Calculated properties

| Formula | Symmetry | Method | Result |
|---|---|---|---|
| ReMoPAs3 | Cm | PBEsol | volume of the unit cell 190.0 Å³; number of atoms in the cell 12; volume per atom 15.83 Å³ |
| ZrPtCoZn | I4̄m2, no. 119 | PET-OMat-S (machine-learned potential) | volume of the unit cell (Z = 2) 124.4 Å³ |